Task: estimate the DFT-HSE06 result for calcium on the vanadium site in VCa₂O₄Cl (Pbcm).
Answer: (0/2-) defect level above the top of the valence band 2.57 eV, (0/2-) defect level below the bottom of the conduction band 2.36 eV, (2-/3-) defect level above the top of the valence band 2.84 eV and (2-/3-) defect level below the bottom of the conduction band 2.09 eV

Q: What does DFT-HSE06 give for interstitial Cu in Li4SeO5 (C2/c) (remark: further charges may be stable)?
A: The (+/-) defect level above the top of the valence band is 3.65 eV and the (+/-) defect level below the bottom of the conduction band is 1.16 eV.

Q: What does DD-RSH-CAM give for an oxygen vacancy in Al₂CuAgO₄ (P-6m2) (site 2g at 0 0 0.18) (remark: further charges may be stable)?
A: The (2+/+) defect level above the top of the valence band is 0.63 eV, the (2+/+) defect level below the bottom of the conduction band is 2.48 eV, the (+/0) defect level above the top of the valence band is 1.25 eV and the (+/0) defect level below the bottom of the conduction band is 1.85 eV.

Q: What does r2SCAN with HSE06 band edges give for Al on Nb's site in Sr2AlNbO6 (Fm-3m)?
A: The (-/2-) defect level above the top of the valence band is 1.23 eV and the (-/2-) defect level below the bottom of the conduction band is 3.28 eV.